Computed values

HISS run on NiAs-type PtSn [P63/mmc] finished: lowest q = 0 optical phonon frequency ν_opt (minus sign if imaginary) = 81.50 cm^-1